AgHg2InS4 (I-42m), mobile electrons by HSE06 with spin–orbit coupling -> highest power factor over relaxation time (300 K) 1.3 ×10¹⁰ W/(m K² s), highest power factor over relaxation time (600 K) 3.5 ×10¹⁰ W/(m K² s), highest power factor over relaxation time (900 K) 6.4 ×10¹⁰ W/(m K² s)
Sr2Mg(BO3)2 (C2/m), holes by HSE06 with spin–orbit coupling -> highest power factor over relaxation time (300 K) 13 ×10¹⁰ W/(m K² s), highest power factor over relaxation time (600 K) 31 ×10¹⁰ W/(m K² s), highest power factor over relaxation time (900 K) 43 ×10¹⁰ W/(m K² s)